Calculated properties

* SrPd11Si (C2/m): DFT (r2SCAN) ρλ figure of merit along the worst transport axis 18.8 ×10⁻¹⁶ Ω m²